| Compound | Symmetry | Functional | Result |
|---|---|---|---|
| MoTaN2 | Pmma, No. 51 | HSEsol+SOC | unit cell volume 79.84 Å³; number of formula units Z 2 |
| Be8Cu3Rh5 | Pm-3m, No. 221 | DFT (r2SCAN) | unit cell volume (16 atoms) 163.0 Å³ |
| AgPt4Ba | F-43m, No. 216 | hybrid DFT (HSE06) | unit cell volume (24 atoms) 461.4 Å³; volume per atom 19.23 Å³ |
| BaCaSn2O6 | P4/mmm | MACE-MPA-0 (machine-learned potential) | unit cell volume (10 atoms) 140.4 Å³; volume per atom 14.04 Å³ |
| Al9LaSr2 | R-3m, No. 166 | DFT (r2SCAN) | unit cell volume (hexagonal axes) 778.0 Å³; number of atoms in the cell 36 |
| LuSiGeNbO8 | I-4m2, No. 119 | DFT-LDA | unit cell volume 262.7 Å³; number of atoms in the cell 24 |
| SnZrCu | P63mc, No. 186 | DFT (r2SCAN) | unit cell volume 112.6 Å³; number of formula units Z 2; volume per atom 18.77 Å³ |
| ZnCdK2Sb2 | P-6m2, No. 187 | DFT (PBEsol) | unit cell volume 193.8 Å³; number of formula units Z 1; volume per atom 32.30 Å³ |
| Pb3Sn2Se5S | C2/m, No. 12 | PET-MAD-S 1.6 (machine-learned potential) | unit cell volume 647.0 Å³; number of atoms in the cell 22 |
| SnNi4Y | Cmmm, No. 65 | SCAN+rVV10 | unit cell volume (Z = 2) 176.4 Å³ |
| Ta2Se5 | P21/m, No. 11 | r2SCAN+rVV10 | unit cell volume 628.9 Å³; number of formula units Z 4 |
| PaPb2Cs3Se6 | C2/m, No. 12 | r2SCAN+rVV10 | unit cell volume 822.5 Å³; number of formula units Z 2 |